Calculated properties

silver nickel oxide (Cmcm, orthorhombic) / SevenNet-0 (machine-learned potential) / unit cell volume 192.4 Å³ / number of atoms in the cell 16 / volume per atom 12.02 Å³
As4O7 (P-1, triclinic) / MACE-MPA-0+D3(BJ) (machine-learned potential) / unit cell volume 298.9 Å³ / number of formula units Z 2